{"compound": "YNi6As4 (yttrium nickel arsenide)", "space_group": "P-6m2", "method": "r2SCAN", "V/N [A^3/atom]": 13.7}
{"compound": "AgAsPbTe3", "space_group": "P2_1/m", "method": "r2SCAN+rVV10", "Bader volume averaged over Ag sites [Å^3]": 20.0, "Bader volume averaged over Pb sites [Å^3]": 27.1, "Bader volume averaged over As sites [Å^3]": 20.9, "Bader volume averaged over Te sites [Å^3]": 34.7}
{"compound": "TaSi (tantalum silicide)", "space_group": "P2_13", "method": "r2SCAN", "D(EF) with spin-orbit interaction [per eV per atom]": 0.30, "cohesive energy with SOC [eV per atom]": 6.55}
{"compound": "Th3Sb4", "space_group": "I-43d", "system": "temperature: 600, bands: hse06, carriers: electrons, doping: 19", "method": "AMSET without the carriers' screening of phonons (r2SCAN's bands fitted to HSE06's, with spin-orbit coupling)", "AMSET electron drift mobility at T = 600 K [cm2/V·s]": 181, "electron mobility μe at 600 K along the second-highest-mobility axis (AMSET) [cm2/V·s]": 181, "POP share of the total electron scattering rate at 600 K (pure crystal) [%]": 96, "polar optical phonon scattering rate of electrons in the pure crystal at 600 K [per ps]": 28.1, "electron mobility at n = 10¹⁹ cm⁻³ and 600 K (AMSET) [cm2/V·s]": 174, "electrical conductivity σ calculated with AMSET for 10¹⁹ cm⁻³ electron doping at 600 K [S/cm]": 966}
{"compound": "intermetallic Y2RhPdGa4", "space_group": "Amm2", "method": "r2SCAN", "Drude plasma frequency [eV]": 4.33, "Fermi-surface rms average of vF [×10⁵ m/s]": 5.02, "electrical resistivity times electron MFP [×10⁻¹⁶ Ω m²]": 14.3, "lowest plasma frequency ωp [eV]": 3.60, "max. plasma freq. [eV]": 4.96, "best-axis ρλ [×10⁻¹⁶ Ω m²]": 10.9}
{"compound": "CuFeAlO4 (copper iron aluminum oxide)", "space_group": "P4_122", "method": "HSE06", "maximum absolute local magnetic moment on Fe (atomic-sphere integration) [Bohr magnetons]": 4.03, "maximum absolute local magnetic moment on Cu (atomic-sphere integration) [Bohr magnetons]": 0.76, "maximum absolute local magnetic moment on O (atomic-sphere integration) [Bohr magnetons]": 0.17}
{"compound": "intermetallic Ca3Au4", "space_group": "R-3", "method": "r2SCAN", "formation energy [eV per atom]": -0.82}
{"compound": "intermetallic ZrPd2Pt5", "space_group": "I4/mmm", "method": "r2SCAN", "plasma frequency ωp [eV]": 4.0, "r.m.s. band velocity at the Fermi level [×10⁶ m/s]": 0.30, "total DOS at the Fermi level (both spins) [per eV per atom]": 1.10, "λe-ph": 0.35, "electron-phonon coupling parameter for transport": 0.36, "energy below which phonons contribute 50% of the transport coupling constant λtr [meV]": 13}
{"compound": "Ba12O36PtSr5U6", "space_group": "P-1", "method": "HSE06", "formation energy [eV per atom]": -3.11}
{"compound": "CdMnBr4 (cadmium manganese bromide)", "space_group": "R-3m", "method": "r2SCAN+U+rVV10", "avg. Bader charge (Cd) [e]": 1.07, "avg. Bader charge (Mn) [e]": 1.36, "avg. Bader charge (Br) [e]": -0.61}
{"compound": "intermetallic SrAg2Ga6", "space_group": "Immm", "method": "r2SCAN", "Sr 4d partial density of states at the Fermi level per eV per Sr atom": 0.20, "Ag 4d partial density of states at the Fermi level per eV per Ag atom": 0.093, "Ga 4s partial density of states at the Fermi level per eV per Ga atom": 0.032, "Ga 4p partial density of states at the Fermi level per eV per Ga atom": 0.37}
{"compound": "ordered In0.5Ga0.5P0.75Sb0.25", "space_group": "R3m", "method": "r2SCAN", "min. optical phonon freq. at Γ (imag. as negative) [1/cm]": 43.69}
{"compound": "CH5FO4PSc", "space_group": "P2_12_12_1", "method": "r2SCAN+rVV10", "phonon free energy at 50 K [meV/atom]": 170, "phonon free energy at 100 K [meV/atom]": 168, "phonon free energy at 200 K [meV/atom]": 162, "phonon free energy at 298 K [meV/atom]": 150, "phonon free energy at 600 K [meV/atom]": 89, "phonon free energy at 1000 K [meV/atom]": -36}
{"compound": "intermetallic Pd2Cu5Al", "space_group": "P4/mmm", "method": "r2SCAN", "V/N [A^3/atom]": 12.6}
{"compound": "Ag2MgO4 (silver magnesium oxide)", "space_group": "I4_1/a", "method": "r2SCAN", "formation energy [eV per atom]": -0.85}
{"compound": "rock-salt scandium monoselenide(111) slab", "space_group": "Fm-3m", "system": "terminated by a half layer of Sc over Se", "method": "r2SCAN", "work function Φ [eV]": 3.08}
{"compound": "ScWB2 (scandium tungsten boride)", "space_group": "P2/c", "method": "r2SCAN", "CIELAB lightness": 75, "colour parameter a*": 1, "CIELAB b*": -1, "CIELAB chroma C*": 2}
{"compound": "Mg3ZnTe4", "space_group": "I-42m", "method": "HSE06", "computed smallest direct gap [eV]": 3.00, "computed band gap with SOC [eV]": 2.71}
{"compound": "SrYSe2 (strontium yttrium selenide)", "space_group": "R-3m", "method": "r2SCAN+rVV10", "daylight transmittance of a 10 nm film [%]": 89, "hyperbolic spectral bandwidth Δ(ħω) [eV]": 0.00, "mean imaginary dielectric constant ε₂ due to interband transitions at wavelengths of 800 to 2500 nm": 3.4}
{"compound": "Pd4CuSb", "space_group": "Cmmm", "method": "r2SCAN", "ε1 at 633 nm": -8.0, "ε″(633 nm)": 15}
{"compound": "intermetallic HoPdZn", "space_group": "P-62m", "method": "r2SCAN", "V/N [A^3/atom]": 19.1}
{"compound": "Ni2RhB", "space_group": "Cmcm", "method": "r2SCAN", "Drude plasma frequency [eV]": 3.65, "Fermi-surface rms average of vF [×10⁵ m/s]": 2.50, "electrical resistivity times electron MFP [×10⁻¹⁶ Ω m²]": 10.5, "lowest plasma frequency ωp [eV]": 3.51, "max. plasma freq. [eV]": 3.79, "best-axis ρλ [×10⁻¹⁶ Ω m²]": 9.86}
{"compound": "intermetallic La3CoGa", "space_group": "C2/m", "method": "r2SCAN", "avg. Bader charge (La) [e]": 0.88, "avg. Bader charge (Co) [e]": -1.30, "avg. Bader charge (Ga) [e]": -1.35}
{"compound": "As3Ga5NP", "space_group": "P1", "system": "P1 order with 40% unlike pairs", "method": "r2SCAN", "computed band-gap energy [eV]": 0.30}
{"compound": "Rb2Cu3NpF12", "space_group": "C2", "method": "r2SCAN+rVV10", "magnitude of the Cu spin magnetic moment with spin-orbit coupling [Bohr magnetons]": 0.75, "magnitude of the Np spin magnetic moment with spin-orbit coupling [Bohr magnetons]": 2.45}
{"compound": "Ag4Zn5Sn", "space_group": "Immm", "method": "r2SCAN", "avg. Bader charge (Ag) [e]": -0.22, "avg. Bader charge (Zn) [e]": 0.15, "avg. Bader charge (Sn) [e]": 0.13}
{"compound": "C5H8LiNO4", "space_group": "P1", "system": "holes", "method": "HSE06+SOC", "S (300 K, doping 1e+18 cm⁻³) [μV K⁻¹]": 738, "S (300 K, doping 1e+19 cm⁻³) [μV K⁻¹]": 539, "S (300 K, doping 1e+20 cm⁻³) [μV K⁻¹]": 341, "S (300 K, doping 1e+21 cm⁻³) [μV K⁻¹]": 138}
{"compound": "CaSn6Os2F6 (calcium tin osmium fluoride)", "space_group": "Fm-3m", "method": "r2SCAN", "V/N [A^3/atom]": 19.0}
{"compound": "Pd8Ga", "space_group": "I4/mmm", "method": "r2SCAN", "formation energy [eV per atom]": -0.19}
{"compound": "BaMg2Sb2 (barium magnesium antimonide)", "space_group": "P-3m1", "system": "V_Sb center", "method": "DD-RSH-CAM", "remark": "further charges may be stable", "transition level ε(1+/0) measured from the VBM [eV]": 1.44, "transition level ε(1+/0) measured down from the CBM [eV]": 0.02}
{"compound": "VAs2O7", "space_group": "P21", "method": "r2SCAN+U", "pressure coefficient of the band gap dE_g/dP [meV/GPa]": 11.8, "computed V(dE_g/dV) [eV]": -0.53, "computed rate of change of the minimum vertical gap with the natural logarithm of volume [eV]": -0.57, "normalized volume derivative of the magnetic moment, (V/M)(dM/dV)": 0.16, "bulk modulus under hydrostatic loading [GPa]": 44.7}
{"compound": "FeAl2B2 (iron aluminum boride)", "space_group": "P4/mbm", "method": "r2SCAN+SOC", "m_orb(Fe) for M ∥ c [Bohr magnetons]": 0.010}